Calculations on B and Ni on each other's sites in LaNi₂B₂C [I4/mmm] (charge: 0) with r2SCAN meta-GGA yield an energy required to interchange two atoms on nearby lattice sites of 2.31 eV. Calculations on Bi and W on each other's sites in Bi₂WO₆ [Pca2₁] (charge: 0) with r2SCAN meta-GGA yield an energy required to interchange two atoms on nearby lattice sites of 2.15 eV. With r2SCAN meta-GGA, we obtain for Ba and Ca on each other's sites in Ba2CaPd3O6 [Fmmm] (charge: 0) an energy required to interchange two atoms on nearby lattice sites of 2.05 eV. Calculations on Ni and Th on each other's sites in CaCu5-type ThNi₅ (charge: 0) with r2SCAN meta-GGA yield an energy required to interchange two atoms on nearby lattice sites of 6.45 eV.